formula	space group	functional	result
FeGa4Al	I4/mcm	r2SCAN	unit cell volume (24 atoms) 379.2 Å³; volume per atom 15.80 Å³
Heusler Co2MnSi	#225	PET-OMat-S (machine-learned potential)	unit cell volume (16 atoms) 178.5 Å³